Computed values

copper iron sulfide (CuFeS₂) in I4̄2d, No. 122
functional: Boltzmann equation in the hybrid HSE06
remark: without scattering by spins
lattice thermal conductivity anisotropy ratio κ_max/κ_min at room temperature (BTE, HSE06): 1.05
lowest principal lattice thermal conductivity (LTC) at room temperature from an HSE06 phonon BTE calculation: 8.86 W m-1 K-1
Tr(κ_ph)/3 at room temperature at the HSE06 level: 9.01 W m-1 K-1
lab value: thermal conductivity 8.42 W/(m K) (298 K, lattice part)

Ba₃FeNb₂O₉ in P3̄m1, No. 164
functional: Boltzmann equation in the hybrid HSE06
remark: without scattering by spins, k-mesh untested
lattice thermal conductivity anisotropy ratio κ_max/κ_min at room temperature (BTE, HSE06): 1.18
lowest principal lattice thermal conductivity (LTC) at room temperature from an HSE06 phonon BTE calculation: 3.31 W m-1 K-1
Tr(κ_ph)/3 at room temperature at the HSE06 level: 3.68 W m-1 K-1